Computed values

Zn₂NaK₃F₈ [P3̄m1]
functional: r²SCAN
energy above the hull (EAH): 87 meV per atom
cohesive energy (E_coh): 3.76 eV atom⁻¹
crystal density: 3.12 g cm⁻³

Pnnm Ti2Se(010) on P21/c Ag2SiS3(10-1)
functional: r2SCAN+rVV10
remark: this method failed a lab check: work of separation
work per unit area to separate the interface into two free surfaces: 2.18 J/m^2

InAgTi [Cmcm]
functional: r²SCAN
per-atom electron population of the occupied Ti(3d) states: 2.9
centre of gravity of the occupied Ti 3d states with respect to the Fermi energy: -1.36 eV
per-atom electron population of the occupied Ag(4d) states: 9.8
centre of gravity of the occupied Ag 4d states with respect to the Fermi energy: -5.49 eV
per-atom electron population of the occupied In(5s) states: 1.2
centre of gravity of the occupied In 5s states with respect to the Fermi energy: -6.36 eV

CuMgBaAs₂ [I4̄m2]
functional: r²SCAN
remark: metallic, and in good metals electrons carry most of the heat
Pugh's ratio B/G: 2.21
longitudinal sound velocity: 3.92 km s⁻¹
transverse elastic wave velocity v_t: 2.08 km s⁻¹
v_m: 2.33 km s⁻¹
Debye temp.: 244 K
lower limit of lattice thermal conductivity: 0.56 W m⁻¹ K⁻¹